Simulation summary

[HSE12s] Ga4CN2O (space group I-42m, tetragonal): unit cell volume (16 atoms) = 186.0 Å³
[r²SCAN] Re2Fe3Si8 (space group I41/a): unit cell volume (52 atoms) = 658.8 Å³, volume per atom = 12.67 Å³